DFT results

Task: estimate the r²SCAN result for NbFeP (niobium iron phosphide) (Pnma).
Answer: principal EFG component V_zz at the Nb site -5.34 ×10²¹ V/m², EFG asymmetry parameter η at the Nb site 0.41, Nb quadrupolar coupling constant C_Q (absolute value) 41.3 MHz, highest zero-field quadrupole resonance frequency of the Nb nuclei 6.79 MHz, principal EFG component V_zz at the Fe site 2.07 ×10²¹ V/m² and EFG asymmetry parameter η at the Fe site 0.96